DFT results

formula	space group	method	remark	result
Co1 O3 Sr2	C2/m	DFT-r2SCAN	-	unit cell volume (Z = 4) 346.6 Å³
Ge1 Mn4 Si3 Sr2	Amm2	SevenNet-l3i5 (machine-learned potential)	doubtful: it relaxed to a cell whose proportions differ from the given one's by over 8%	unit cell volume 364.9 Å³; number of atoms in the cell 20
TiW3	P4/mmm	EAM (force field)	-	unit cell volume 65.00 Å³; number of atoms in the cell 4
O6 Sb2 Sn1	C2/c	DFT-r2SCAN	-	unit cell volume 460.1 Å³; number of formula units Z 4; volume per atom 12.78 Å³